hexagonal FPSn in P-6m2, No. 187 by WC -> unit cell volume (Z = 1) 49.14 Å³, volume per atom 16.38 Å³
orthorhombic O5ScTi2 in Cmcm, No. 63 by r²SCAN -> unit cell volume 385.9 Å³, number of atoms in the cell 32
trigonal NiPtSn2 in P-3m1, No. 164 by optB86b-vdW -> unit cell volume 75.05 Å³, number of formula units Z 1
TaP in P-6m2 by GGA-PBEsol -> unit cell volume (Z = 1) 30.98 Å³